Calculated properties

formula; space group; system; theory; average volume per atom [Å³/atom]
ZnSnTe2; R-3m; 2 + 2 superlattice; r²SCAN; 28